Calculated properties

C₃H₁₀Cl₂N₂ in P2₁/c by r2SCAN+rVV10 shifted to the HSE06 gap → energy at which direct absorption first reaches 1 per micrometre 6.54 eV, theoretical absorption onset relative to the band gap 0.10 eV, energy at which direct absorption first reaches 10 per micrometre 6.65 eV, absorption coefficient at 589 nm from direct transitions 0.00 per μm, ideal solar conversion efficiency of a 0.5 micron thick PV cell without phonon-assisted absorption 0.0 %
LiNbO3-type GeO₃Zn by r2SCAN shifted to the HSE06 gap → static index of refraction (electronic only) 1.97, ε_inf 3.88, refractive index at 589 nm 2.00, Δn (long-wavelength limit) 0.025, 589 nm birefringence 0.024, Abbe number V_d 41
O₆ReSr₂Tm in Fm3̄m by r2SCAN meta-GGA → unscreened free-carrier plasma energy ħω_p 2.05 eV, ħω of the lowest plasmon 1.05 eV, transparency window width above the plasmon energy 2.65 eV, total solar absorptance of an opaque surface 81 %, VLT (10 nm film) 97 %, absorptive part ε_2 of the interband dielectric function averaged from 800 to 2500 nm 0.19
K2CoO3 in Cmme by r2SCAN meta-GGA → formation enthalpy -1.47 eV atom⁻¹
WPt2 in Immm, In substituting for W, 1 in 9 by r2SCAN meta-GGA → energy of substitution 0.41 eV
AlCu₂Pd₅ in Pbam by r2SCAN meta-GGA → imaginary part of the interband dielectric function at 0.5 eV 75, imaginary part of the interband dielectric function at 0.75 eV 73, imaginary part of the interband dielectric function at 1 eV 45, imaginary part of the interband dielectric function at 1.25 eV 32, imaginary part of the interband dielectric function at 1.5 eV 25, imaginary part of the interband dielectric function at 2 eV 16
GeNi₂ in P6₃/mmc, aluminum substituting for nickel (14-fold site), 25% Al substitution by r2SCAN meta-GGA → a-axis lattice constant 4.089 Å, c lattice constant 5.030 Å, ⟨d⟩ from the doped site to its 14 NNs 2.662 Å, per-atom volume change ΔV/V_0 5.487 %
NaO₂V in C2/m by r2SCAN+U → specific isochoric heat capacity c_v at T = 298 K 0.740 J/(g K)
ScTe₈Zr₄ in C2/m, (110) facet by r2SCAN meta-GGA → γ_surf 0.32 J/m^2
C₈H₁₁FeO₅ in P2₁/m by r2SCAN+rVV10 → E_exfol 17.4 meV/Å^2, per-atom exfoliation energy 20 meV/atom, ionisation energy of the monolayer 5.40 eV, monolayer electron affinity χ 3.72 eV
AlCoGa in Pnma by r2SCAN meta-GGA → total e–ph coupling constant 0.22, percentage of the electron-phonon coupling constant λ from the three lowest branches 12 %, superconducting transition temperature 0.00 K, anisotropic superconducting transition temperature 0.00 K, electronic heat capacity coefficient renormalised by electron-phonon coupling 3.7 mJ/(K² mol of formula units), electronic density of states N(E_F) for both spin directions 0.44 per eV per atom
FeO₆RuSr₂ in C2/m by r2SCAN+U → phonon cutoff frequency 772 cm-1, mean vibrational frequency 311 cm-1, θ_D (from mean phonon frequency) 596 K, widest phononic band gap 95 cm-1, zero-point energy correction 57.7 meV/atom, specific isochoric heat capacity c_v at T = 298 K 0.472 J/(g K)